First-principles data

Hg3ZnS4 (P-43m), electrons; r²SCAN with spin–orbit coupling (remark: The undoped crystal's own electrons and holes change the coefficient by 10 μV/K or more up to 10¹⁸ per cm³ at 600 K and up to 10¹⁸ at 900 K, and the second set's often at heavier doping and lower temperature too. Those values hang on the gap, and on giving electrons and holes the same relaxation time. r2SCAN usually makes a gap too narrow. HSE06 gives these bands a gap of 1.04 eV); maximum PF/τ at room temperature: 0.90 ×10¹⁰ W/(m K² s); maximum PF/τ at 600 K: 2.6 ×10¹⁰ W/(m K² s); maximum PF/τ at 900 K: 4.9 ×10¹⁰ W/(m K² s)
BaCaZnSb₂ (Cmc2₁), valence-band holes; r²SCAN with spin–orbit coupling (remark: The undoped crystal's own electrons and holes change the coefficient by 10 μV/K or more up to 10¹⁸ per cm³ at 300 K, up to 10¹⁹ at 600 K and up to 10¹⁹ at 900 K, and the second set's often at heavier doping and lower temperature too. Those values, of which some even have their sign reversed, hang on the gap, and on giving electrons and holes the same relaxation time. r2SCAN usually makes a gap too narrow. HSE06 gives these bands a gap of 0.36 eV); maximum power factor per unit relaxation time (PF/τ) for Seebeck magnitudes ≥ 100 μV/K at room temperature: 3.4 ×10¹⁰ W/(m K² s)
LaAg₂BiO₂Se₂ (P4mm), electron carriers; HSE06 with spin–orbit coupling; maximum PF/τ at room temperature: 2.3 ×10¹⁰ W/(m K² s); maximum PF/τ at 600 K: 6.4 ×10¹⁰ W/(m K² s); maximum PF/τ at 900 K: 11 ×10¹⁰ W/(m K² s)
C₂H₆BiN₉OS (P-1), electron carriers; r²SCAN with spin–orbit coupling; maximum PF/τ at room temperature: 7.0 ×10¹⁰ W/(m K² s); maximum PF/τ at 600 K: 6.4 ×10¹⁰ W/(m K² s); maximum PF/τ at 900 K: 6.0 ×10¹⁰ W/(m K² s)
Li2TiF6 (P42/mnm), electrons; HSE06 with spin–orbit coupling (remark: The electrons are so heavy that they may hop rather than move in bands, which the calculation assumes); maximum PF/τ at room temperature: 3.8 ×10¹⁰ W/(m K² s); maximum PF/τ at 600 K: 2.7 ×10¹⁰ W/(m K² s); maximum PF/τ at 900 K: 2.1 ×10¹⁰ W/(m K² s)
SrCa(CO₃)₂ (Pmc2₁), valence-band holes; r²SCAN with spin–orbit coupling; maximum PF/τ at room temperature: 14 ×10¹⁰ W/(m K² s); maximum PF/τ at 600 K: 22 ×10¹⁰ W/(m K² s); maximum PF/τ at 900 K: 23 ×10¹⁰ W/(m K² s)
NaBeSb (P6₃/mmc), electron carriers; r²SCAN with spin–orbit coupling (remark: The undoped crystal's own electrons and holes change the coefficient by 10 μV/K or more up to 10¹⁸ per cm³ at 900 K, and the second set's often at heavier doping and lower temperature too. Those values hang on the gap, and on giving electrons and holes the same relaxation time. r2SCAN usually makes a gap too narrow. HSE06 gives these bands a gap of 1.27 eV); maximum PF/τ at 600 K: 80 ×10¹⁰ W/(m K² s); maximum PF/τ at 900 K: 120 ×10¹⁰ W/(m K² s)
Ruddlesden-Popper Sr₂ZrO₄ (I4/mmm), electron carriers; r²SCAN with spin–orbit coupling; maximum PF/τ at room temperature: 9.1 ×10¹⁰ W/(m K² s); maximum PF/τ at 600 K: 18 ×10¹⁰ W/(m K² s); maximum PF/τ at 900 K: 27 ×10¹⁰ W/(m K² s)
indium metaphosphate (InP₃O₉) (Cc), electron carriers; r²SCAN with spin–orbit coupling; maximum PF/τ at room temperature: 3.2 ×10¹⁰ W/(m K² s); maximum PF/τ at 600 K: 8.6 ×10¹⁰ W/(m K² s); maximum PF/τ at 900 K: 15 ×10¹⁰ W/(m K² s)
MgTiIrGa (F-43m), valence-band holes; HSE06 with spin–orbit coupling; maximum power factor per unit relaxation time (PF/τ) for Seebeck magnitudes ≥ 100 μV/K at room temperature: 17 ×10¹⁰ W/(m K² s)
Ag₂Si₂O₅ (Pbcn), valence-band holes; r²SCAN with spin–orbit coupling; maximum PF/τ at room temperature: 10 ×10¹⁰ W/(m K² s); maximum PF/τ at 600 K: 15 ×10¹⁰ W/(m K² s); maximum PF/τ at 900 K: 14 ×10¹⁰ W/(m K² s)
Ba₃Ir₂H₁₂ (P-3m1), valence-band holes; HSE06 with spin–orbit coupling (remark: The holes are so heavy that they may hop rather than move in bands, which the calculation assumes); maximum PF/τ at room temperature: 5.1 ×10¹⁰ W/(m K² s); maximum PF/τ at 600 K: 4.1 ×10¹⁰ W/(m K² s); maximum PF/τ at 900 K: 3.2 ×10¹⁰ W/(m K² s)